Calculated properties

- zinc indium titanium fluoride ZnInTiF6 (C2/c, No. 15): r2SCAN+U electric field gradient V_zz at Zn 1.69 ×10²¹ V/m², EFG asymmetry (Zn) 0.01, Zn quadrupolar coupling constant C_Q (absolute value) 4.97 MHz, highest ν_NQR(Zn) 1.49 MHz, electric field gradient V_zz at In -1.90 ×10²¹ V/m², EFG asymmetry (In) 0.36
- C18H15NO6 (P-1, No. 2): r2SCAN+rVV10 electric field gradient V_zz at N -2.42 ×10²¹ V/m², EFG asymmetry (N) 0.08, N quadrupolar coupling constant C_Q (absolute value) 1.20 MHz, highest ν_NQR(N) 0.922 MHz
- FrCu2IBr2 (P2_1/m, No. 11): r2SCAN+rVV10 electric field gradient V_zz at Fr -5.36 ×10²¹ V/m², EFG asymmetry (Fr) 0.98, electric field gradient V_zz at Cu -2.09 ×10²¹ V/m², EFG asymmetry (Cu) 0.69, Cu quadrupolar coupling constant C_Q (absolute value) 11.1 MHz, highest ν_NQR(Cu) 5.99 MHz
- Mg(H2PO2)2·6H2O (P4_2/nmc, No. 137): r2SCAN+rVV10 electric field gradient V_zz at Mg -0.33 ×10²¹ V/m², EFG asymmetry (Mg) 0.00, Mg quadrupolar coupling constant C_Q (absolute value) 1.60 MHz, highest ν_NQR(Mg) 0.481 MHz, electric field gradient V_zz at P -1.71 ×10²¹ V/m², EFG asymmetry (P) 0.56
- Sr2CdO2Br2 (C2/m, No. 12): DFT (r2SCAN) electric field gradient V_zz at Sr 7.82 ×10²¹ V/m², EFG asymmetry (Sr) 0.68, Sr quadrupolar coupling constant C_Q (absolute value) 57.7 MHz, highest ν_NQR(Sr) 9.24 MHz, electric field gradient V_zz at Cd -34.7 ×10²¹ V/m², EFG asymmetry (Cd) 0.09
- Tl6I3ClF2 (C2/m, No. 12): r2SCAN+rVV10 electric field gradient V_zz at Cl -2.73 ×10²¹ V/m², EFG asymmetry (Cl) 0.01, Cl quadrupolar coupling constant C_Q (absolute value) 5.39 MHz, highest ν_NQR(Cl) 2.69 MHz, electric field gradient V_zz at F -0.75 ×10²¹ V/m², EFG asymmetry (F) 0.24
- Na4PoS (I4_1/amd, No. 141): r2SCAN+rVV10 electric field gradient V_zz at Na -0.34 ×10²¹ V/m², EFG asymmetry (Na) 0.33, Na quadrupolar coupling constant C_Q (absolute value) 0.852 MHz, highest ν_NQR(Na) 0.433 MHz, electric field gradient V_zz at Po -7.57 ×10²¹ V/m², EFG asymmetry (Po) 0.00
- AgZnGa (C2/m): DFT (r2SCAN) electric field gradient V_zz at Ag -4.50 ×10²¹ V/m², EFG asymmetry (Ag) 0.59, electric field gradient V_zz at Zn 1.29 ×10²¹ V/m², EFG asymmetry (Zn) 0.97, Zn quadrupolar coupling constant C_Q (absolute value) 3.80 MHz, highest ν_NQR(Zn) 1.01 MHz
- LaAu2Al intermetallic (Pnma, No. 62): DFT (r2SCAN) electric field gradient V_zz at La -6.79 ×10²¹ V/m², EFG asymmetry (La) 0.19, La quadrupolar coupling constant C_Q (absolute value) 33.8 MHz, highest ν_NQR(La) 7.22 MHz, electric field gradient V_zz at Al 0.72 ×10²¹ V/m², EFG asymmetry (Al) 0.58
- Ba3Fe3NbSi2O14 (P321): r2SCAN+U electric field gradient V_zz at Ba 6.29 ×10²¹ V/m², EFG asymmetry (Ba) 0.92, Ba quadrupolar coupling constant C_Q (absolute value) 35.9 MHz, highest ν_NQR(Ba) 20.4 MHz, electric field gradient V_zz at Fe -6.79 ×10²¹ V/m², EFG asymmetry (Fe) 0.07
- CaPdCd2 (Pnma): DFT (r2SCAN) electric field gradient V_zz at Ca 2.79 ×10²¹ V/m², EFG asymmetry (Ca) 0.80, Ca quadrupolar coupling constant C_Q (absolute value) 2.76 MHz, highest ν_NQR(Ca) 0.550 MHz, electric field gradient V_zz at Pd 8.47 ×10²¹ V/m², EFG asymmetry (Pd) 0.29
- Sr3Mg4Sn4 intermetallic (Immm, No. 71): DFT (r2SCAN) electric field gradient V_zz at Mg -0.46 ×10²¹ V/m², EFG asymmetry (Mg) 0.68, Mg quadrupolar coupling constant C_Q (absolute value) 2.22 MHz, highest ν_NQR(Mg) 0.620 MHz
- KNb3O6(SeO3)2 (Pbcm, No. 57): DFT (r2SCAN) electric field gradient V_zz at K 1.06 ×10²¹ V/m², EFG asymmetry (K) 0.63, K quadrupolar coupling constant C_Q (absolute value) 1.55 MHz, highest ν_NQR(K) 0.825 MHz, electric field gradient V_zz at Se -34.8 ×10²¹ V/m², EFG asymmetry (Se) 0.02
- SrCaBi4 (Pm): r2SCAN+rVV10 electric field gradient V_zz at Sr 1.19 ×10²¹ V/m², EFG asymmetry (Sr) 0.18, Sr quadrupolar coupling constant C_Q (absolute value) 8.81 MHz, highest ν_NQR(Sr) 1.46 MHz, electric field gradient V_zz at Ca 0.14 ×10²¹ V/m², EFG asymmetry (Ca) 0.01
- Pd8AlSi2 (C2/m): DFT (r2SCAN) electric field gradient V_zz at Al 1.55 ×10²¹ V/m², EFG asymmetry (Al) 0.33, Al quadrupolar coupling constant C_Q (absolute value) 5.49 MHz, highest ν_NQR(Al) 1.61 MHz, electric field gradient V_zz at Si -0.84 ×10²¹ V/m², EFG asymmetry (Si) 0.18
- lithium bismuth zinc fluoride LiBiZnF6 (P-31c, No. 163): DFT (r2SCAN) electric field gradient V_zz at F 6.87 ×10²¹ V/m², EFG asymmetry (F) 0.62
- barium strontium rhodium phosphide BaSrRhP (Amm2, No. 38): r2SCAN+rVV10 electric field gradient V_zz at Ba 6.23 ×10²¹ V/m², EFG asymmetry (Ba) 0.24, Ba quadrupolar coupling constant C_Q (absolute value) 35.5 MHz, highest ν_NQR(Ba) 17.9 MHz, electric field gradient V_zz at Sr 5.11 ×10²¹ V/m², EFG asymmetry (Sr) 0.58
- Sr2La2Cu3FeO10 (Pbam, No. 55): r2SCAN+U electric field gradient V_zz at Sr -2.80 ×10²¹ V/m², EFG asymmetry (Sr) 0.77, Sr quadrupolar coupling constant C_Q (absolute value) 20.7 MHz, highest ν_NQR(Sr) 3.28 MHz, electric field gradient V_zz at La 12.4 ×10²¹ V/m², EFG asymmetry (La) 0.48
- C16H8Cl2N6NiO4 (P-1, No. 2): r2SCAN+rVV10 electric field gradient V_zz at Ni -7.22 ×10²¹ V/m², EFG asymmetry (Ni) 0.19, Ni quadrupolar coupling constant C_Q (absolute value) 28.3 MHz, highest ν_NQR(Ni) 14.2 MHz, electric field gradient V_zz at Cl -9.73 ×10²¹ V/m², EFG asymmetry (Cl) 0.31
- sodium nickel indium oxide Na3NiIn2O6 (C2/m, No. 12): r2SCAN+U electric field gradient V_zz at Ni 6.39 ×10²¹ V/m², EFG asymmetry (Ni) 0.12, Ni quadrupolar coupling constant C_Q (absolute value) 25.0 MHz, highest ν_NQR(Ni) 12.6 MHz, electric field gradient V_zz at In 6.15 ×10²¹ V/m², EFG asymmetry (In) 0.81
- CaHf2Zn9 intermetallic (R-3m, No. 166): DFT (r2SCAN) electric field gradient V_zz at Ca 0.13 ×10²¹ V/m², EFG asymmetry (Ca) 0.00, Ca quadrupolar coupling constant C_Q (absolute value) 0.130 MHz, highest ν_NQR(Ca) 0.028 MHz, electric field gradient V_zz at Hf 11.8 ×10²¹ V/m², EFG asymmetry (Hf) 0.00
- SrPtSn2 intermetallic (P2_1/m, No. 11): DFT (r2SCAN) electric field gradient V_zz at Sr 3.07 ×10²¹ V/m², EFG asymmetry (Sr) 0.24, Sr quadrupolar coupling constant C_Q (absolute value) 22.7 MHz, highest ν_NQR(Sr) 3.76 MHz
- La4Ru2In5 intermetallic (P2/m, No. 10): DFT (r2SCAN) electric field gradient V_zz at Ru 10.2 ×10²¹ V/m², EFG asymmetry (Ru) 0.91, Ru quadrupolar coupling constant C_Q (absolute value) 113 MHz, highest ν_NQR(Ru) 30.4 MHz
- Ti4TaN4 (I4/m): DFT (r2SCAN) electric field gradient V_zz at Ti -0.68 ×10²¹ V/m², EFG asymmetry (Ti) 0.83, Ti quadrupolar coupling constant C_Q (absolute value) 4.04 MHz, highest ν_NQR(Ti) 0.801 MHz, electric field gradient V_zz at Ta 23.2 ×10²¹ V/m², EFG asymmetry (Ta) 0.00
- MgGeF6 (Fm-3m, No. 225): DFT (r2SCAN) electric field gradient V_zz at Mg 0.00 ×10²¹ V/m², electric field gradient V_zz at Ge 0.00 ×10²¹ V/m², electric field gradient V_zz at F 16.0 ×10²¹ V/m², EFG asymmetry (F) 0.00
- La2IrAgGa intermetallic (P2_1/m, No. 11): DFT (r2SCAN) electric field gradient V_zz at Ag 10.4 ×10²¹ V/m², EFG asymmetry (Ag) 0.39, electric field gradient V_zz at Ga -9.34 ×10²¹ V/m², EFG asymmetry (Ga) 0.48, Ga quadrupolar coupling constant C_Q (absolute value) 38.6 MHz, highest ν_NQR(Ga) 20.0 MHz
- cerium neodymium nitride CeNdN2 (R-3m, No. 166): DFT (r2SCAN) electric field gradient V_zz at N 0.17 ×10²¹ V/m², EFG asymmetry (N) 0.00, N quadrupolar coupling constant C_Q (absolute value) 0.086 MHz, highest ν_NQR(N) 0.064 MHz
- C16H13NO5 (P-1, No. 2): r2SCAN+rVV10 electric field gradient V_zz at N -2.25 ×10²¹ V/m², EFG asymmetry (N) 0.11, N quadrupolar coupling constant C_Q (absolute value) 1.11 MHz, highest ν_NQR(N) 0.867 MHz
- Sc4NiRu intermetallic (P4/mmm, No. 123): DFT (r2SCAN) electric field gradient V_zz at Ru 8.71 ×10²¹ V/m², EFG asymmetry (Ru) 0.00, Ru quadrupolar coupling constant C_Q (absolute value) 96.9 MHz, highest ν_NQR(Ru) 29.1 MHz
- Sr3Ca3As4P2 (P-62m, No. 189): r2SCAN+rVV10 electric field gradient V_zz at P 12.8 ×10²¹ V/m², EFG asymmetry (P) 0.00
- YbAuIn (P-62m): DFT (r2SCAN) electric field gradient V_zz at In -4.85 ×10²¹ V/m², EFG asymmetry (In) 0.14, In quadrupolar coupling constant C_Q (absolute value) 90.5 MHz, highest ν_NQR(In) 15.1 MHz
- calcium nickel silicide Ca2NiSi (R3m, No. 160): r2SCAN+rVV10 electric field gradient V_zz at Ni 3.66 ×10²¹ V/m², EFG asymmetry (Ni) 0.00, Ni quadrupolar coupling constant C_Q (absolute value) 14.3 MHz, highest ν_NQR(Ni) 7.17 MHz, electric field gradient V_zz at Si 3.22 ×10²¹ V/m², EFG asymmetry (Si) 0.00